DFT results

At the r²SCAN level, monoclinic PbBeSiO4 [No. 8] shows a number of electrons in occupied 6s states per Pb atom of 1.8, a band center ε_6s − E_VBM of occupied Pb states of -4.95 eV, a number of electrons in occupied 6p states per Pb atom of 0.8, a band center ε_6p − E_VBM of occupied Pb states of -2.78 eV, a number of electrons in occupied 3p states per Si atom of 0.9 and a band center ε_3p − E_VBM of occupied Si states of -4.37 eV.

At the r²SCAN level, B2 YIr shows a lightness in the CIE L*a*b* color space of 80, a CIELAB a* of 4, a CIE 1976 b* coordinate of 32 and a C* (CIELAB color) of 32.

At the r²SCAN level, tetragonal La2NiCu3Si4 [No. 115] shows a ΔHf of -0.65 eV/atom.

At the r²SCAN level, a neutral S vacancy in AgZnAsS3 [Cc] (site 4a at 0.38 0.37 0.15, S-rich) shows an unrelaxed E_form of 2.90 eV and a change in net magnetic moment of 0.0 μ_B.

At the HSE06 level, HfAsS [Immm] shows a calculated Eg^SOC of 0.00 eV.

At the MACE-MPA-0 (machine-learned potential) level, orthorhombic PbCdSn2Se4 [No. 47] shows a frequency of the lowest Γ-point optical mode (negative values denote imaginary frequencies) of -35.06 1/cm.

At the HSE06 level, Ti on the Ga site in a-Ga2O3 (site-averaged) (remark: this method missed its lab check; a learned potential made the glass) shows a vertical (Franck–Condon) 0 → +1 transition level above the VBM of 2.46 eV and a vertical defect level below Ec, charge state 0 to +1 of 1.29 eV.

At the r²SCAN level, rhombohedral BaPdAu2 [No. 166] shows a lightness in the CIE L*a*b* color space of 74, a CIELAB a* of 2, a CIE 1976 b* coordinate of 2 and a C* (CIELAB color) of 2.

According to r²SCAN, NiAs-type TiSe has an average QTAIM charge of Ti of 1.37 e and an average QTAIM charge of Se of -1.37 e.

According to r2SCAN+U, monoclinic Sr2MnO4 [No. 14] has a Curie-Weiss temperature θCW of -0.049 K.

At the r²SCAN level, triclinic Au6GaGe [No. 2] shows an interband part of Im ε(ω) at a photon energy of 3 eV of 7.7 and an interband part of Im ε(ω) at a photon energy of 5 eV of 5.5.

At the r²SCAN level, tetragonal La9In4 [No. 87] shows an average QTAIM atomic volume of La of 31.2 Å3 and an average QTAIM atomic volume of In of 40.4 Å3.